Calculated properties

We ran r2SCAN on the S 2p core level of SSe₂Zn₃ (Cc) (reference: 2H-TaS2, in space group 194) and found that its binding energy relative to the valence band maximum is 161.25 eV, its chemical shift of the core level is 0.44 eV, its initial-state contribution to the binding energy shift is -0.24 eV and its final-state relaxation component of ΔBE is 0.68 eV.
We ran rev-vdW-DF2 on the (110) surface of RuZn4 (I4/m) (4.4 Å film) and found that its work function is 3.55 eV.
When CrTaW₄ (P4/mmm) is calculated with r2SCAN, the avg. Bader charge (Ta) is 0.74 e, the avg. Bader charge (W) is -0.26 e and the avg. Bader charge (Cr) is 0.29 e.
We ran r2SCAN+rVV10 on Cu₂Te₄W (I4̄2m) and found that its shear modulus μ is 18.1 GPa, its Young's modulus E is 44.1 GPa, its negative ratio of transverse to axial strain is 0.22, its volumetric mass density is 7.01 g/cm^3, its bulk modulus is 24.6 GPa and its universal elastic anisotropy (AU) is 0.82.
We ran HSE06 on AlAu₅In₂ (Cm) and found that its theoretical band-gap energy is 0.00 eV.
We ran r2SCAN+rVV10 on a LaCuO₃(101̄4)/YNiSb(110) junction (remark: this method failed a lab check: work of separation) and found that its W_sep is 3.55 J m-2.
When Ag₂BaGeS₃Se (Cm) is calculated with r2SCAN+rVV10, the volumetric mass density is 5.20 g/cm^3.
When BNi₂Zn (C2/m) is calculated with r2SCAN, the zinc electric field gradient (Vzz) is -3.60 ×10²¹ V/m², the EFG asymmetry parameter η at the Zn site is 0.08, the Zn NQCC (absolute value) is 10.6 MHz, the highest nuclear quadrupole resonance frequency of zinc is 3.19 MHz, the boron electric field gradient (Vzz) is 0.37 ×10²¹ V/m² and the EFG asymmetry parameter η at the B site is 0.21.
When In₂RhZr (I4/mmm) is calculated with r2SCAN, the real part of the dielectric constant at a wavelength of 633 nm is -1.9 and the imaginary part of the dielectric constant at a wavelength of 633 nm is 27.
When a random alloy of Pt₀.₉₅₂Hf₀.₀₄₈Se₂ (P3̄m1) is calculated with r2SCAN+rVV10, the formation enthalpy is -0.48 eV per atom.
When AcNa₃Np₂Te₆ (C2/m) is calculated with r2SCAN+rVV10, the local magnetic moment on Np is 3.86 μ_B.
We ran rSCAN on In₂N₄ScY (P4̄2m) and found that its atomic volume is 15.8 Å^3/atom.
We ran r2SCAN on In₅Zr (Cm) and found that its imaginary part of the interband dielectric function at 3 eV is 17 and its imaginary part of the interband dielectric function at 5 eV is 3.8.
When Co₄PSi₃Y₂ (P4mm) is calculated with r2SCAN, the nearest-neighbour bond length d(Co–P) is 2.22 angstrom, the nearest-neighbour bond length d(Co–Si) is 2.25 angstrom, the nearest-neighbour bond length d(Y–P) is 2.99 angstrom and the nearest-neighbour bond length d(Y–Si) is 3.00 angstrom.
We ran r2SCAN+rVV10 on C9H6Cu3O9 (P21/m) and found that its energy above the ground-state hull is 160 meV per atom, its cohesive energy (E_coh) is 5.15 eV per atom and its volumetric mass density is 2.80 g/cm^3.
When NaRb₅S₂Te (P4/mmm) is calculated with r2SCAN, the electron effective mass is 0.40 m₀.
When BrCo₂Na₅S₄ (I4mm) is calculated with r2SCAN, the energy above the ground-state hull is 0.0 meV per atom, the cohesive energy (E_coh) is 3.46 eV per atom and the volumetric mass density is 2.85 g/cm^3.
We ran r2SCAN on Cr₁₁Mo₅ (Pm) and found that its closest Cr–Cr contact distance is 2.59 angstrom and its nearest-neighbour bond length d(Mo–Cr) is 2.61 angstrom.
We ran r2SCAN+rVV10 on C₁₅H₁₁NO₂ (P1̄) and found that its avg. Bader charge (C) is 0.19 e, its avg. Bader charge (H) is 0.07 e, its avg. Bader charge (O) is -1.20 e and its avg. Bader charge (N) is -1.28 e.
When MoRhSi (Pnma) is calculated with r2SCAN, the silicon electric field gradient (Vzz) is 0.79 ×10²¹ V/m² and the EFG asymmetry parameter η at the Si site is 0.44.
When Nb4ZnGeC2 (P-6m2) is calculated with r2SCAN, the real part of the dielectric constant at a wavelength of 633 nm is 4.6 and the imaginary part of the dielectric constant at a wavelength of 633 nm is 20.
When the 119Sn Mössbauer spectrum of Heusler MnNi₂Sn is calculated with r2SCAN, the Sn isomer shift δ (vs. CaSnO₃ or SnO₂) is 1.26 mm/s and the quadrupole splitting ΔEQ of Sn is 0.00 mm/s.
When an Yb(110)/GdScO₃(100) junction is calculated with r2SCAN+rVV10, the shortest interatomic distance across the interface is 2.15 angstrom and the interfacial dipole is 0.144 eV.
When Pu₂S₅U (Pnma) is calculated with r2SCAN, the avg. Bader charge (U) is 2.12 e, the avg. Bader charge (Pu) is 1.82 e and the avg. Bader charge (S) is -1.15 e.